tetragonal ZnCaSi2N4 (space group #82); DFT-PBEsol; volume of the unit cell 178.8 Å³; number of formula units Z 2; volume per atom 11.17 Å³
cubic Pb3SnIr2 (space group #224); r2SCANh; volume of the unit cell (12 atoms) 279.5 Å³
monoclinic Ga8Mg3 (space group #12); DFT-r2SCAN; volume of the unit cell 403.3 Å³; number of formula units Z 2
hexagonal Al3Ni2U (space group #191); DFT-HSE06 (remark: not the ground state; doubtful); volume of the unit cell (Z = 1) 95.04 Å³; volume per atom 15.84 Å³
monoclinic Ni3IrB2 (space group #12); DFT-PBEsol; volume of the unit cell (24 atoms) 241.5 Å³
tetragonal ScCaSb (space group #129); r2SCAN+rVV10; volume of the unit cell (Z = 2) 162.1 Å³; volume per atom 27.01 Å³
tetragonal BaGeAs2 (space group #122); DFT-r2SCAN; volume of the unit cell (Z = 4) 455.8 Å³
trigonal Fe5ZrO3 (space group #157); DFT-HSE06; volume of the unit cell 108.5 Å³; number of atoms in the cell 9
Sr2ZrSnO6 (space group Amm2); MACE-MPA-0 (machine-learned potential); volume of the unit cell 286.9 Å³; number of atoms in the cell 20; volume per atom 14.34 Å³
cubic GaAcO3 (space group #221); DFT-r2SCAN; volume of the unit cell (5 atoms) 61.50 Å³
triclinic MnLaTl2Br8 (space group #2); r2SCAN+U+rVV10; volume of the unit cell 386.5 Å³; number of atoms in the cell 12
monoclinic B2PAs (space group #6); DFT (LDA); volume of the unit cell 148.3 Å³; number of atoms in the cell 12
orthorhombic ordered In0.5Al0.5N (space group #31); PET-MAD-S 1.6 (machine-learned potential); volume of the unit cell 101.8 Å³; number of atoms in the cell 8
tetragonal AlIn6N7 (space group #119); PET-OMAD-S (machine-learned potential); volume of the unit cell 411.7 Å³; number of atoms in the cell 28
monoclinic AuNi4N (space group #15); DFT-r2SCAN; volume of the unit cell (Z = 4) 266.2 Å³
NaI (space group P63/mmc); r2SCAN+D4; volume of the unit cell (4 atoms) 161.6 Å³
CsRbPdS2 (space group Imm2); DFT-r2SCAN; volume of the unit cell 280.6 Å³; number of formula units Z 2; volume per atom 28.06 Å³
tetragonal W2PdBeO8 (space group #84); DFT-r2SCAN; volume of the unit cell 517.0 Å³; number of atoms in the cell 24
perovskite strontium hafnium sulfide (space group #62); DFT-r2SCAN; volume of the unit cell (20 atoms) 465.6 Å³; volume per atom 23.28 Å³
monoclinic AsNO (space group #9); DFT-PBEsol; volume of the unit cell (Z = 4) 180.4 Å³
orthorhombic CuYBaSi3 (space group #69); DFT-r2SCAN; volume of the unit cell (Z = 8) 1049 Å³
MgSn (space group Pm-3m); MACE-MPA-0 (machine-learned potential); volume of the unit cell (2 atoms) 48.81 Å³
monoclinic ordered Sr0.5Ca0.5Pd2As2 (space group #12); DFT-PBEsol; volume of the unit cell 379.8 Å³; number of atoms in the cell 20; volume per atom 18.99 Å³
cubic Al4RhIr3 (space group #229); PET-OMat-S (machine-learned potential); volume of the unit cell (Z = 2) 218.4 Å³; volume per atom 13.65 Å³